formula  symmetry  theory  total magnetic moment [μB per formula unit]
V6MoTc2  P-3m1  r²SCAN  0.00
CsCl-type cesium auride  Pm-3m  r²SCAN  0.00
Sr2Fe3O3Se2  Pbam  r²SCAN  0.00
HfNbMn2  Fm-3m  PBEsol+SOC  0.39